Computed values

formula  space group  case  experiment  theory  result
trigonal YGe₂InTe₅  P3m1  (0001) biaxial strain, ε = -1%  -  rev-vdW-DF2  atomic volume 29.7 Å^3/atom
calcite-type scandium orthoborate  -  -  density = 3.45 g/cm³ (calcite type)  r2SCAN  mass density 3.44 g/cm³; E_compound − E_competing phases -18 meV/atom; crystal binding energy relative to isolated atoms 7.02 eV atom⁻¹
cubic thallium hexafluoroaluminate  Fm3̄m  -  -  r2SCAN  mass density 7.21 g/cm³; crystal binding energy relative to isolated atoms 4.22 eV atom⁻¹
cubic KAg₃O₂  Fd3̄m  -  -  r2SCAN  formation enthalpy -0.41 eV atom⁻¹
trigonal TaW₂  P3̄m1  -  -  PBE  formation enthalpy -0.08 eV atom⁻¹
Tl2ZnTe4  I-42d  -  -  r2SCAN+rVV10  modulus of rigidity 9 GPa; elastic modulus 23 GPa
rhombohedral NaNCO  R3m  -  -  PBEsol  polycrystalline shear modulus in the Voigt-Reuss-Hill approximation 5.40 GPa; E_Hill 15.20 GPa; C11 35.44 GPa; C12 12.53 GPa; C13 20.68 GPa
triclinic CuIn₂TiO₆  P1  -  -  r2SCAN+U  mass density 6.33 g/cm³; E_compound − E_competing phases 85 meV/atom